Formula, Symmetry, Functional, Result
Cs2F5Mn, "P4/mmm, no. 123", r2SCAN+U, rms displacement along one axis at 298 K (Cs) 0.161 Å; rms displacement along one axis at 298 K (Mn) 0.108 Å; rms displacement along one axis at 298 K (F) 0.147 Å
farringtonite-type Co3O8P2, -, r2SCAN+U, rms displacement along one axis at 298 K (Co) 0.085 Å; rms displacement along one axis at 298 K (P) 0.074 Å; rms displacement along one axis at 298 K (O) 0.096 Å
Cl4Cs2Yb, "I4/mmm, no. 139", r2SCAN+rVV10, rms displacement along one axis at 298 K (Cs) 0.173 Å; rms displacement along one axis at 298 K (Yb) 0.118 Å; rms displacement along one axis at 298 K (Cl) 0.181 Å
BiInO3, R-3, r²SCAN, rms displacement along one axis at 298 K (Bi) 0.089 Å; rms displacement along one axis at 298 K (In) 0.075 Å; rms displacement along one axis at 298 K (O) 0.094 Å